| Compound | Space group | Case | Functional | Remark | Result |
|---|---|---|---|---|---|
| Y3Pd2Al7 | R-3m, No. 166 | uniaxial strain ∥ [0001]: +1% | rMS-RPBEl | - | mean atomic volume 19.2 A^3/atom |
| BaMg2AuGe | I4mm, No. 107 | - | r²SCAN | - | 5d-projected local density of states at the Fermi level per eV per barium atom 0.62; 5d-projected local density of states at the Fermi level per eV per gold atom 0.044; 4s-projected local density of states at the Fermi level per eV per germanium atom 0.027; 4p-projected local density of states at the Fermi level per eV per germanium atom 0.45 |
| CdB2ZrS3O3 | P1 | - | GGA-PBEsol | - | lowest Γ-point phonon frequency excluding acoustic modes (imaginary reported as negative) 64.11 cm-1; average high-frequency dielectric constant 5.238; isotropically averaged refractive index n(λ → ∞) 2.289 |
| rock salt titanium monocarbide | - | dilute Mo impurity | r²SCAN | it replaces Ti | enthalpy of solution at saturation 0.00 eV; volume change -0.3 Å³ per solute atom |
| Ti3CN2 | P4/nmm | (100) surface, 9.0 Å film | BEEF-vdW | - | density of states N(E) averaged over approximately E_F ± 0.2 eV 0.432 states/eV per atom |
| Ba2V3O9 | P21, No. 4 | - | GGA-PBEsol | - | lowest Γ-point phonon frequency excluding acoustic modes (imaginary reported as negative) 49.87 cm-1 |
| PbHg2Zn3Se6 | Pmm2, No. 25 | - | PET-MAD-S 1.6 (machine-learned potential) | - | mean atomic volume 27.4 A^3/atom |
| ScSnSe3 | Cmc21, No. 36 | - | r2SCAN+SOC | The undoped crystal's own electrons and holes change the coefficient by 10 μV/K or more up to 10²¹ per cm³ at 300 K, up to 10²¹ at 600 K and up to 10²¹ at 900 K, and the second set's often at heavier doping and lower temperature too. Those values, of which some even have their sign reversed, hang on the overlap, and on giving electrons and holes the same relaxation time. r2SCAN can close a real gap. HSE06 gives these bands no gap | Seebeck coefficient α at 300 K without doping 2 uV/K; Seebeck coefficient α at 600 K without doping 2 uV/K; Seebeck coefficient α at 900 K without doping 1 uV/K |
| LaMnRhGe2 | I-4m2, No. 119 | - | r²SCAN | - | nearest-neighbour Mn–Ge distance 2.52 Å; nearest-neighbour Rh–Ge distance 2.52 Å; nearest-neighbour La–Ge distance 3.23 Å |
| Y4HfN5 | I4/m | interstitial He | r²SCAN | - | change in total cell magnetisation on addition of one helium atom 0.00 Bohr magnetons |
| kesterite Ag2ZnGeS4 | I-4, No. 82 | - | r²SCAN | - | mean atomic volume 21.5 A^3/atom |
| EuPt4B | P6/mmm | 151Eu Mössbauer spectrum | r²SCAN | - | mean IS (vs. EuF3) -6.8 mm/s |
| Rh10SiGe5 | Pm, No. 6 | - | MACE-MPA-0 (machine-learned potential) | - | polycrystalline shear wave velocity 2.602 km s⁻¹; elastic-constant Debye temperature T_D 358.6 K |
| HgPaF6 | Fm-3m | - | HSE | - | calculated minimum vertical gap between the valence and conduction bands 2.72 eV; calculated band gap in the presence of spin-orbit coupling 1.60 eV |
| Li2Sr3 | P42/mnm, No. 136 | (101) facet, terminated by Li over Sr | r²SCAN | - | isotropic surface stress f (tensile positive) 0.0 N/m |
| Ba3(PSe4)(PO4) | P-1, No. 2 | - | r²SCAN | - | elastic stiffness constant C24 -7.2 GPa; elastic stiffness constant C25 0.6 GPa; elastic stiffness constant C26 -2.5 GPa; elastic stiffness constant C34 -0.3 GPa; elastic stiffness constant C35 -4.2 GPa; elastic stiffness constant C36 -2.2 GPa |